[r2SCAN] WTaGe in P-62m: total magnetic moment per formula unit = 0.00 μB
[HSE06] CoPdNi2 in R3m: magnetic moment per formula unit = 4.05 μB
[HSE06+D3] PbSbS₂F in C2/m: total spin moment = 0.00 μB per formula unit
[LDA] Cr5Co in Cmmm: magnetic moment per formula unit = 0.00 μB
[r2SCAN] Ir₈Ni₈Hf₆Si₇ in Fm-3m: net magnetic moment = 0.00 μB/formula unit
[HSE06] Ta₄Ca₃O₁₃ in R3m: net magnetic moment = 0.00 μB/formula unit
[r2SCAN+rVV10] AlAcN₂ in I-42d: magnetic moment = 0.00 μB per formula unit
[HSE06] Al₂SbP in P-4m2: total magnetic moment = 0.00 μB/formula unit
[r2SCAN] PtRh₂La₃ in P6₃/mmc: total magnetic moment per formula unit = 0.00 μB
[r2SCAN] Pu₂NaK₃O₉ in P-3m1: net magnetic moment = 0.00 μB/formula unit
[r2SCAN] Ta₂CrO₇ in Cm (remark: another spin order may be lower): net magnetic moment = 2.0 μB per formula unit
[r2SCAN] filled skutterudite Fe₄LaAs₁₂: total spin moment per formula unit = 0.95 μB
[r2SCAN+rVV10] InHgAsSe in R3m: net magnetic moment = 0.00 μB per formula unit
[PBEsol] IrAg in P4/mmm: magnetic moment = 0.35 μB/formula unit
[r2SCAN] Co₂RhPt in P2/m: total spin moment per formula unit = 4.96 μB
[PBE] VCo8Ni3Ga4 in R-3m (remark: another spin order may be lower): total magnetic moment per formula unit = 9.87 μB
[r2SCAN] GaPt₃Fe in C2/c: net magnetic moment = 3.9 μB/formula unit
[r2SCAN+rVV10] In₂SbP in I-42d: net moment = 0.00 μB/formula unit
[PBEsol] AlMn₂GdAs in I4mm (remark: another spin order may be lower): total spin moment = 10.85 μB per formula unit
[MN15-L] RuTi₃ in Fm-3m (remark: doubtful; other calculations of this phase find no net moment): total spin moment = 3.73 μB per formula unit
[r2SCAN+rVV10] HfFeNS₂ in P3m1: magnetic moment per formula unit = 1.24 μB
[r2SCAN+rVV10] SnAuLa in P6₃mc: total magnetic moment per formula unit = 0.00 μB
[RS-DDH] NdHI₂ in R3m (remark: not the ground state): total spin moment = 3.0 μB/formula unit
[r2SCAN] La3SnN in Pm-3m: total spin moment = 0.00 μB/formula unit
[r2SCANh] scandium dioxide in C2/m: magnetic moment = 0.00 μB/formula unit
[r2SCAN+U] PtCrTaO6 in P42nm: total magnetic moment = 0.00 μB/formula unit
[optPBE-vdW] GaAl₂Mn₆B₆ in C2/m (remark: another spin order may be lower): total spin moment = 1.90 μB/formula unit
[r2SCAN+rVV10] Cs2NaYbCl6 in Fm-3m: total magnetic moment per formula unit = 0.00 μB
[r2SCAN] MoHf₂B₂ in P4/mbm: total magnetization = 0.00 μB per formula unit
[r2SCAN] Ti₂Si₅ in P4/mbm: total spin moment = 0.00 μB per formula unit
[r2SCAN] Li2CdTiO4 in I-42m: total magnetic moment = 0.00 μB/formula unit
[AM05] Ni₅Pt₂Fe₂Mn in P4mm (remark: another spin order may be lower): net moment per formula unit = 11.76 μB